Calculated properties

When WMo3N4 (P2/m) is calculated with r2SCAN, the cell volume (8 atoms) is 79.88 Å³.
We ran PBE on cubic magnesium dioxide and found that its cell volume (Z = 4) is 118.8 Å³.